Within Boltzmann equation in PET-MAD, on a structure that the potential relaxed and DFT didn't, CsVN₂ (space group Fd-3m, no. 227) (temperature: 300) is found to have a relative weight of the Wigner coherence term in κ_lat at room temperature (BTE with an ML interatomic potential) of 22.94 %, a MLIP-BTE ratio of four-phonon to total scattering for heat-conducting modes at room temperature of 24.0 %, a Λ at κ_cum/κ_L = 0.5 (MLP-based phonon BTE, 300 K) of 3.3 nm, a κ_lat (a axis, 300 K, MLIP-BTE) of 5.51 W/m-K, a κ_L along b at room temperature (BTE, MLIP) of 5.51 W/m-K and a κ_L along c at room temperature (MLIP-BTE) of 5.51 W/m-K.

MgS (space group F-43m, no. 216) (temperature: 300, grain: 20) was studied in Boltzmann equation in PET-MAD, on a structure that the potential relaxed and DFT didn't, where its relative weight of the Wigner coherence term in κ_lat at room temperature (BTE with an ML interatomic potential) equals 0.76 %, its MLIP-BTE ratio of four-phonon to total scattering for heat-conducting modes at room temperature equals 11.5 %, its Λ at κ_cum/κ_L = 0.5 (MLP-based phonon BTE, 300 K) equals 70.0 nm, its κ_lat (a axis, 300 K, MLIP-BTE) equals 47.43 W/m-K, its κ_L along b at room temperature (BTE, MLIP) equals 47.43 W/m-K and its κ_L along c at room temperature (MLIP-BTE) equals 47.43 W/m-K.

Mg₃NiO₄ (space group Pm-3m, no. 221) (temperature: 300) was studied in Boltzmann equation in PET-OMat, on a structure that the potential relaxed and DFT didn't, where its relative weight of the Wigner coherence term in κ_lat at room temperature (BTE with an ML interatomic potential) equals 2.22 %, its MLIP-BTE ratio of four-phonon to total scattering for heat-conducting modes at room temperature equals 7.4 %, its Λ at κ_cum/κ_L = 0.5 (MLP-based phonon BTE, 300 K) equals 98.2 nm, its κ_lat (a axis, 300 K, MLIP-BTE) equals 26.88 W/m-K, its κ_L along b at room temperature (BTE, MLIP) equals 26.88 W/m-K and its κ_L along c at room temperature (MLIP-BTE) equals 26.88 W/m-K.

ZnGa₂GeN₄ (space group I-4, no. 82) (temperature: 300) was studied in Boltzmann equation in PET-MAD, on a structure that the potential relaxed and DFT didn't, where its relative weight of the Wigner coherence term in κ_lat at room temperature (BTE with an ML interatomic potential) equals 0.20 %, its MLIP-BTE ratio of four-phonon to total scattering for heat-conducting modes at room temperature equals 3.5 %, its Λ at κ_cum/κ_L = 0.5 (MLP-based phonon BTE, 300 K) equals 296.4 nm, its κ_lat (a axis, 300 K, MLIP-BTE) equals 86.48 W/m-K, its κ_L along b at room temperature (BTE, MLIP) equals 86.48 W/m-K and its κ_L along c at room temperature (MLIP-BTE) equals 83.73 W/m-K.

Within Boltzmann equation in PET-MAD, on a structure that the potential relaxed and DFT didn't, Bi₆CuRh₇Se₁₀ (space group R-3, no. 148) (temperature: 300) is found to have a relative weight of the Wigner coherence term in κ_lat at room temperature (BTE with an ML interatomic potential) of 18.33 %, a MLIP-BTE ratio of four-phonon to total scattering for heat-conducting modes at room temperature of 10.2 %, a Λ at κ_cum/κ_L = 0.5 (MLP-based phonon BTE, 300 K) of 27.2 nm, a κ_lat (a axis, 300 K, MLIP-BTE) of 1.19 W/m-K, a κ_L along b at room temperature (BTE, MLIP) of 1.19 W/m-K and a κ_L along c at room temperature (MLIP-BTE) of 1.09 W/m-K.

When ZnO (P63mc) is measured, the thermal conductivity is 54 W/(m K) (single crystal, along c, 300 K). When ZnO (wurtzite, P63mc) is measured, the thermal conductivity is 60 W/(m K) (in the basal plane). Within Boltzmann equation in PET-MAD, on a structure that the potential relaxed and DFT didn't, ZnO (space group F-43m, no. 216) (temperature: 300) is found to have a relative weight of the Wigner coherence term in κ_lat at room temperature (BTE with an ML interatomic potential) of 1.48 %, a MLIP-BTE ratio of four-phonon to total scattering for heat-conducting modes at room temperature of 14.6 %, a Λ at κ_cum/κ_L = 0.5 (MLP-based phonon BTE, 300 K) of 147.4 nm, a κ_lat (a axis, 300 K, MLIP-BTE) of 65.58 W/m-K, a κ_L along b at room temperature (BTE, MLIP) of 65.58 W/m-K and a κ_L along c at room temperature (MLIP-BTE) of 65.58 W/m-K.

Within Boltzmann equation in PET-MAD, on a structure that the potential relaxed and DFT didn't, KLuMg₆Se₄S₄ (space group P-3m1, no. 164) (temperature: 300) is found to have a relative weight of the Wigner coherence term in κ_lat at room temperature (BTE with an ML interatomic potential) of 2.00 %, a MLIP-BTE ratio of four-phonon to total scattering for heat-conducting modes at room temperature of 12.0 %, a Λ at κ_cum/κ_L = 0.5 (MLP-based phonon BTE, 300 K) of 28.9 nm, a κ_lat (a axis, 300 K, MLIP-BTE) of 10.24 W/m-K, a κ_L along b at room temperature (BTE, MLIP) of 10.24 W/m-K and a κ_L along c at room temperature (MLIP-BTE) of 1.80 W/m-K.

Bi₂MgO₆ (space group P321, no. 150) (temperature: 300, grain: 50) was studied in Boltzmann equation in PET-MAD, on a structure that the potential relaxed and DFT didn't, where its relative weight of the Wigner coherence term in κ_lat at room temperature (BTE with an ML interatomic potential) equals 8.76 %, its MLIP-BTE ratio of four-phonon to total scattering for heat-conducting modes at room temperature equals 3.4 %, its Λ at κ_cum/κ_L = 0.5 (MLP-based phonon BTE, 300 K) equals 50.2 nm, its κ_lat (a axis, 300 K, MLIP-BTE) equals 3.83 W/m-K, its κ_L along b at room temperature (BTE, MLIP) equals 3.83 W/m-K and its κ_L along c at room temperature (MLIP-BTE) equals 3.79 W/m-K.

Sr₂ZnN₂ (space group I4/mmm, no. 139) (temperature: 300) was studied in Boltzmann equation in PET-MAD, on a structure that the potential relaxed and DFT didn't, where its relative weight of the Wigner coherence term in κ_lat at room temperature (BTE with an ML interatomic potential) equals 3.48 %, its MLIP-BTE ratio of four-phonon to total scattering for heat-conducting modes at room temperature equals 6.6 %, its Λ at κ_cum/κ_L = 0.5 (MLP-based phonon BTE, 300 K) equals 17.3 nm, its κ_lat (a axis, 300 K, MLIP-BTE) equals 5.44 W/m-K, its κ_L along b at room temperature (BTE, MLIP) equals 5.44 W/m-K and its κ_L along c at room temperature (MLIP-BTE) equals 6.16 W/m-K.

BeSiN₂ (space group P-4m2, no. 115) (temperature: 300, grain: 20) was studied in Boltzmann equation in PET-MAD, on a structure that the potential relaxed and DFT didn't, where its relative weight of the Wigner coherence term in κ_lat at room temperature (BTE with an ML interatomic potential) equals 0.03 %, its MLIP-BTE ratio of four-phonon to total scattering for heat-conducting modes at room temperature equals 2.4 %, its Λ at κ_cum/κ_L = 0.5 (MLP-based phonon BTE, 300 K) equals 138.8 nm, its κ_lat (a axis, 300 K, MLIP-BTE) equals 291.13 W/m-K, its κ_L along b at room temperature (BTE, MLIP) equals 291.13 W/m-K and its κ_L along c at room temperature (MLIP-BTE) equals 156.71 W/m-K.